## LaHfO2(AsO4) (P-1)
r2SCAN+rVV10 results
cell volume (18 atoms): 235.1 Å³

## AgCaAsS4 (I-4)
PBEsol results
unit cell volume: 339.3 Å³
number of formula units Z: 2